{"compound": "tetragonal CuOSY", "space_group": "P4/nmm", "method": "PET-OMat-S (machine-learned potential)", "GH [GPa]": 39.12, "VRH Young's modulus [GPa]": 102.8, "elastic modulus C11 [GPa]": 193.2, "elastic modulus C12 [GPa]": 53.15, "elastic modulus C13 [GPa]": 61.48, "elastic modulus C33 [GPa]": 113.7}
{"compound": "ScHfZr2N", "space_group": "P4/mmm", "method": "PET-MAD-S 1.6 (machine-learned potential)", "GH [GPa]": 57.09, "VRH Young's modulus [GPa]": 145.3, "elastic modulus C11 [GPa]": 153.5, "elastic modulus C12 [GPa]": 79.16, "elastic modulus C13 [GPa]": 67.88, "elastic modulus C33 [GPa]": 233.7}